Task: estimate the PET-OMat-S (machine-learned potential) result for cubic TaRbF3 (#221).
Answer: unit cell volume (5 atoms) 87.23 Å³ and volume per atom 17.45 Å³

Q: What does r2SCAN+rVV10 give for triclinic SnCuCsBr6 (#1)?
A: The unit cell volume is 285.2 Å³ and the number of formula units Z is 1.

Task: estimate the PBEsol result for cubic Ba4NaSb3O12 (#229).
Answer: unit cell volume (40 atoms) 567.2 Å³

Q: What does PET-MAD-S 1.6 (machine-learned potential) give for orthorhombic C3Ge2Si (#44)?
A: The unit cell volume is 140.2 Å³ and the number of atoms in the cell is 12.

Q: What does rev-vdW-DF2 give for monoclinic MoSn2Ti2Se10 (#5)?
A: The unit cell volume (30 atoms) is 697.9 Å³.

Q: What does SevenNet-l3i5 (machine-learned potential) give for HfZrTi2Cr2Ru2 (P-4m2)?
A: The unit cell volume is 127.2 Å³, the number of atoms in the cell is 8 and the volume per atom is 15.90 Å³.

Task: estimate the r2SCAN+D4 result for monoclinic CuLiSbO4 (#15).
Answer: unit cell volume 317.8 Å³ and number of formula units Z 4

Q: What does HSE06 give for tetragonal PtTiSr2O6 (#87)?
A: The unit cell volume (Z = 2) is 239.1 Å³.

Task: estimate the r2SCAN result for tetragonal UNa3O4 (#139).
Answer: unit cell volume 211.4 Å³, number of formula units Z 2 and volume per atom 13.21 Å³

Q: What does PBEsol give for orthorhombic SnAg3 (#44)?
A: The unit cell volume (Z = 2) is 146.5 Å³ and the volume per atom is 18.32 Å³.

Task: estimate the r2SCAN result for tetragonal Co3Ti (#139).
Answer: unit cell volume (8 atoms) 94.64 Å³ and volume per atom 11.83 Å³

Q: What does PET-OMAD-S (machine-learned potential) give for tetragonal YSc4N5 (#87)?
A: The unit cell volume (20 atoms) is 236.1 Å³ and the volume per atom is 11.80 Å³.

Task: estimate the HSE03 result for orthorhombic Bi5Sn2Hf4Sb (#42).
Answer: unit cell volume (48 atoms) 1219 Å³

Task: estimate the r2SCAN+rVV10 result for tetragonal Zn2CuTa3 (#123).
Answer: unit cell volume 91.50 Å³ and number of formula units Z 1

Task: estimate the rev-vdW-DF2 result for monoclinic In2IBr (#12).
Answer: unit cell volume 634.9 Å³ and number of formula units Z 4

Task: estimate the PBEsol result for tetragonal Cd4SbAsCl2 (#82).
Answer: unit cell volume 484.4 Å³ and number of formula units Z 2